We ran r2SCAN+rVV10 on BaIn2Sb4 (P21/c) and found that its unit cell volume (14 atoms) is 520.5 Å³.

We ran optB88-vdW on Rh2O3 (R-3c) and found that its unit cell volume (hexagonal axes) is 324.3 Å³, its number of atoms in the cell is 30 and its volume per atom is 10.81 Å³.

When SrTiO3 (R-3c) is calculated with WC, the unit cell volume (hexagonal axes) is 355.6 Å³, the number of atoms in the cell is 30 and the volume per atom is 11.85 Å³.

When Ni2O3 (C2/m) is calculated with r2SCAN+U, the unit cell volume is 198.2 Å³ and the number of atoms in the cell is 20.

When V12As3P (Fm-3) is calculated with DFT-PBEsol, the unit cell volume is 804.0 Å³ and the number of formula units Z is 4.

We ran r2SCAN+U on CoMn2WO6 (P-1) and found that its unit cell volume is 232.8 Å³ and its number of atoms in the cell is 20.

We ran r2SCAN+rVV10 on Sn3GeTe4 (Pm) and found that its unit cell volume is 249.8 Å³ and its number of atoms in the cell is 8.

When LuCuSb2 (P4/nmm) is calculated with DFT-r2SCAN, the unit cell volume is 175.8 Å³ and the number of formula units Z is 2.

When CoBi (P63/mmc) is calculated with DFT-r2SCAN, the unit cell volume is 73.82 Å³, the number of formula units Z is 2 and the volume per atom is 18.45 Å³.

When CaIr2SiP (I4mm) is calculated with DFT-PBEsol, the unit cell volume (10 atoms) is 159.3 Å³.

When NaMnP (Pnma) is calculated with r2SCAN+rVV10, the unit cell volume is 211.6 Å³ and the number of formula units Z is 4.

When TcRu (Pmma) is calculated with DFT-r2SCAN, the unit cell volume (4 atoms) is 55.28 Å³.

When CaAg2Ga3 (P6/mmm) is calculated with DFT-r2SCAN, the unit cell volume is 114.8 Å³, the number of atoms in the cell is 6 and the volume per atom is 19.14 Å³.

We ran DFT-PBEsol on Au2ZnGa2 (P-3m1) and found that its unit cell volume is 88.06 Å³ and its number of formula units Z is 1.

We ran N12 on Nb2Ag (C2/m) and found that its unit cell volume is 103.9 Å³, its number of formula units Z is 2 and its volume per atom is 17.32 Å³.

We ran DFT-PBEsol on TiNbSi4 (F222) and found that its unit cell volume (24 atoms) is 338.2 Å³.

When YCu2BiO2Se2 (Cm) is calculated with DFT-HSE06, the unit cell volume (48 atoms) is 807.5 Å³ and the volume per atom is 16.82 Å³.

We ran r2SCAN+rVV10 on Y2PtSb (Amm2) and found that its unit cell volume (Z = 2) is 197.0 Å³.

We ran MACE-MPA-0 (machine-learned potential) on InGaPSb (R3m) and found that its unit cell volume (hexagonal axes) is 677.0 Å³, its number of formula units Z is 6 and its volume per atom is 28.21 Å³.

When UWC2 (Pnma) is calculated with DFT-PBE, the unit cell volume (Z = 4) is 201.1 Å³.

We ran DFT-PBE on Hf2Ti3N5 (I4/mmm) and found that its unit cell volume is 211.2 Å³ and its number of formula units Z is 2.

We ran DFT-PBEsol on Mg3ZnY2Si4 (Fmmm) and found that its unit cell volume is 759.1 Å³ and its number of formula units Z is 4.

When PbGeSi14 (P-4m2) is calculated with GFN1-xTB (tight binding), the unit cell volume (Z = 1) is 370.4 Å³ and the volume per atom is 23.15 Å³.

When Ir2ZnGa (P4/mmm) is calculated with DFT-r2SCAN, the unit cell volume (4 atoms) is 54.48 Å³ and the volume per atom is 13.62 Å³.